{"compound": "La2CdCuSi2", "space_group": "P-6m2", "method": "DFT (LDA)", "volume of the unit cell (6 atoms) [Å³]": 131.0}
{"compound": "Si5C", "space_group": "Cm", "method": "N12", "volume of the unit cell [Å³]": 191.3, "number of formula units Z": 2}
{"compound": "Al5SbP3As", "space_group": "P1", "method": "MACE-MPA-0 (machine-learned potential)", "volume of the unit cell [Å³]": 226.9, "number of formula units Z": 1}
{"compound": "Lu5Pb3", "space_group": "P63/mcm", "method": "DFT-r2SCAN", "volume of the unit cell (16 atoms) [Å³]": 432.3}
{"compound": "GeSi3O8", "space_group": "C2", "method": "DFT-PBEsol", "volume of the unit cell (24 atoms) [Å³]": 354.7}
{"compound": "Bi3Sb", "space_group": "Pmm2", "method": "r²SCAN+rVV10", "volume of the unit cell (4 atoms) [Å³]": 137.2, "volume per atom [Å³]": 34.31}
{"compound": "ZrRu3C", "space_group": "Pm-3m", "method": "SCAN", "volume of the unit cell [Å³]": 66.75, "number of atoms in the cell": 5, "volume per atom [Å³]": 13.35}
{"compound": "Y2LuNi3In3", "space_group": "Amm2", "method": "MACE-MPA-0 (machine-learned potential)", "volume of the unit cell [Å³]": 363.1, "number of atoms in the cell": 18}